First-principles data

According to PBEsol, CaAuAg3 (I4mm) has a unit-cell volume of 207.5 Å³ and a number of formula units Z of 2. At the PET-OMat-S (machine-learned potential) level, orthorhombic vanadium titanium tantalum germanide (VTiTaGe<sub>3</sub>) (Imm2, orthorhombic) shows a conventional cell volume (Z = 2) of 205.9 Å³. At the HSEsol level, tetragonal cesium cadmium phosphide (CsCd<sub>4</sub>P<sub>3</sub>) (P4/mmm, tetragonal) shows a conventional cell volume (Z = 1) of 202.7 Å³. At the MACE-MPA-0 (machine-learned potential) level, hexagonal Ca-Cu compound CaCu<sub>5</sub> (P6/mmm, hexagonal) shows a conventional cell volume of 92.19 Å³, a number of atoms in the cell of 6 and a volume per atom of 15.37 Å³. According to r²SCAN+rVV10, ScMoSbO6 (P-6m2) has a cell volume of 146.0 Å³ and a number of formula units Z of 1. At the r2SCAN level, hexagonal lithium scandium beryllium silicide (LiSc<sub>2</sub>Be<sub>3</sub>Si<sub>3</sub>) (P6<sub>3</sub>/mcm, hexagonal) shows a unit cell volume of 261.5 Å³, a number of atoms in the cell of 18 and a volume per atom of 14.53 Å³. At the r2SCAN level, orthorhombic lithium aluminum fluoride (LiAlF<sub>4</sub>) (C222<sub>1</sub>, orthorhombic) shows a conventional cell volume (Z = 4) of 260.4 Å³ and a volume per atom of 10.85 Å³. According to PBEsol, orthorhombic SiGe (Imm2, orthorhombic) has a cell volume V of 425.1 Å³ and a number of formula units Z of 10. At the LDA level, orthorhombic Pb<sub>2</sub>MgGeS<sub>4</sub> (Pmm2, orthorhombic) shows a volume of the unit cell (Z = 1) of 170.9 Å³. At the PET-OMat-S (machine-learned potential) level, tetragonal strontium zirconium hafnium oxide (Sr<sub>2</sub>ZrHfO<sub>6</sub>) (I4/m, tetragonal) shows a unit cell volume (20 atoms) of 280.9 Å³. According to PBE, hexagonal Co-Pd compound CoPd (P-6m2, hexagonal) has a unit cell volume of 26.71 Å³, a number of atoms in the cell of 2 and a volume per atom of 13.36 Å³. According to r2SCAN, Ba3MgZn5Sb6 (P31m) has a volume of the unit cell of 445.2 Å³ and a number of atoms in the cell of 15.